[r2SCAN meta-GGA] AlH2P3O10 in P21/c: E above hull = 0.0 meV/atom, cohesive energy of the solid = 5.22 eV atom⁻¹, calculated density = 2.65 g/cc
[r2SCAN meta-GGA] Cu3NbTeSe3 in R3m: F_vib(50 K) = 28 meV/atom, F_vib(100 K) = 23 meV/atom, F_vib(200 K) = 1 meV/atom, F_vib(298 K) = -32 meV/atom, F_vib(600 K) = -176 meV/atom, F_vib(1000 K) = -427 meV/atom
[r²SCAN+SOC] orthorhombic ruthenium sesquisilicide (remark: The undoped crystal's own electrons and holes change the coefficient by 10 μV/K or more up to 10¹⁸ per cm³ at 900 K, and the second set's often at heavier doping and lower temperature too. Those values hang on the gap, and on giving electrons and holes the same relaxation time. HSE06 gives these bands a gap of 1.08 eV): Seebeck coefficient at zero doping and T = 600 K = 313 μV/K, Seebeck coefficient at zero doping and T = 900 K = 193 μV/K
[r2SCAN meta-GGA] CsNbO3 in P21/c: bulk modulus B_0 = 44 GPa